DFT results

Q: What does MACE-MPA-0 (machine-learned potential) give for WC-type molybdenum phosphide?
A: The volume of the unit cell (Z = 1) is 28.38 Å³.

Q: What does SevenNet-l3i5 (machine-learned potential) give for TiMoSi4 (F222)?
A: The unit cell volume is 335.6 Å³, the number of formula units Z is 4 and the volume per atom is 13.98 Å³.

Q: What does r2SCAN give for Cd(CN)2 (C2/m)?
A: The unit cell volume (10 atoms) is 180.9 Å³ and the volume per atom is 18.09 Å³.

Q: What does MS1 give for TaMoPt6 (P-6m2)?
A: The cell volume V (Z = 1) is 120.4 Å³ and the volume per atom is 15.05 Å³.

Task: estimate the PET-OMat-S (machine-learned potential) result for NaAg2Cu3Cl6 (P31m).
Answer: volume of the conventional unit cell (Z = 1) 279.6 Å³

Task: estimate the MACE-MPA-0 (machine-learned potential) result for smithsonite (ZnCO3) (R-3c).
Answer: volume of the conventional unit cell (hexagonal axes) 296.2 Å³ and number of atoms in the cell 30

Task: estimate the r2SCAN result for LaRhGe (P4/nmm).
Answer: unit cell volume (Z = 2) 132.4 Å³

Task: estimate the HSEsol result for Tl2SeBr6 (I4/m).
Answer: unit cell volume 542.0 Å³ and number of formula units Z 2

Task: estimate the r2SCAN result for In2GaN3 (P3m1).
Answer: unit-cell volume (Z = 1) 85.08 Å³

Task: estimate the PET-OMat-S (machine-learned potential) result for ScPt2Sn (P4/mmm).
Answer: unit cell volume 73.06 Å³, number of atoms in the cell 4 and volume per atom 18.27 Å³

Q: What does r2SCAN+U give for ZnVP2O7 (P-1)?
A: The conventional cell volume (Z = 2) is 246.6 Å³.

Task: estimate the r2SCAN result for MoCo3Si2 (P4/mmm).
Answer: volume of the unit cell 67.15 Å³ and number of atoms in the cell 6

Task: estimate the PET-MAD-S 1.6 (machine-learned potential) result for AuScHg2 (Fm-3m).
Answer: conventional cell volume (Z = 4) 318.6 Å³

Task: estimate the PBEsol result for ScCo2Pb (Fm-3m).
Answer: unit-cell volume (16 atoms) 239.7 Å³

Q: What does optB86b-vdW give for Mg2Al2Se3S2 (P-3m1)?
A: The unit-cell volume (Z = 1) is 199.3 Å³ and the volume per atom is 22.15 Å³.

Task: estimate the r2SCAN result for Cu2In2SeS3 (C2).
Answer: cell volume V (16 atoms) 352.0 Å³ and volume per atom 22.00 Å³